DFT results

NdErO2CN2 [P3m1, trigonal] was studied in r²SCAN, where its hole effective mass in the ab plane equals 3.7 m_e and its m_h* (∥ c) equals 2.2 m_e.
Within r2SCAN+rVV10, C5H10ClNO [P212121, orthorhombic] is found to have a m_h* along b of 14 m_e, a hole effective mass along the a axis of 32 m_e and a m_h* (∥ c) of 44 m_e.
Within r2SCAN+rVV10, CaGeTe2 [R-3m, rhombohedral] is found to have a hole effective mass in the ab plane of 0.74 m_e and a m_h* (∥ c) of 1.1 m_e.
Within r2SCAN+rVV10, NpI2Cl5 [P-1] is found to have an effective mass of holes at an angle of 6° to [110] of 12 m_e and an effective mass of holes at an angle of 16° to [101] of 40 m_e.
Within r²SCAN, Ag3InP2O8 [C2/m, monoclinic] is found to have a hole effective mass at 38° from the normal to the ab plane of 2.3 m_e, a hole mass 38° off the a-axis of 5.5 m_e and a m_h* along b of 6.7 m_e.
Within r2SCAN+rVV10, Cs2HfCl2F4 [C2/m] is found to have a m_h* along b of 1.3 m_e, a m_h* along [10−1] of 26 m_e and a hole effective mass at 24° from the normal to the ab plane of 49 m_e.
ClO2NbF6 [Pmmn, orthorhombic] was studied in r2SCAN+rVV10, where its hole effective mass along the a axis equals 1.5 m_e, its m_h* (∥ c) equals 10 m_e and its m_h* along b equals 22 m_e.
IrCoRbS3 [P21/m, monoclinic] was studied in r²SCAN, where its effective mass of holes at an angle of 4° to [101] equals 2.6 m_e, its m_h* along b equals 4.9 m_e and its effective mass of holes at an angle of 12° to [10−1] equals 9.7 m_e.